Compound	Space group	Method	Result
CaZn$_2$N$_2$	No. 164	revTPSS	volume of the conventional unit cell 61.30 Å³; number of atoms in the cell 5; volume per atom 12.26 Å³
LuYTa$_2$O$_8$	No. 3	vdW-DF-cx	volume of the conventional unit cell (12 atoms) 144.0 Å³
In6N5As	P31m	MACE-MPA-0 (machine-learned potential)	volume of the conventional unit cell (Z = 1) 213.1 Å³
RbCu$_2$Br$_3$	No. 63	r2SCAN+rVV10	volume of the conventional unit cell (24 atoms) 650.2 Å³
ScGaN$_2$	No. 115	DFT-PBEsol	volume of the conventional unit cell 51.23 Å³; number of formula units Z 1; volume per atom 12.81 Å³
MgMnTa2Se6	P1	r2SCAN+rVV10	volume of the conventional unit cell 1316 Å³; number of formula units Z 6
GaB$_3$N$_4$	No. 215	PBEsol+D4	volume of the conventional unit cell 56.43 Å³; number of atoms in the cell 8
CsAgI2	I-42d	r2SCAN+rVV10	volume of the conventional unit cell (Z = 4) 653.6 Å³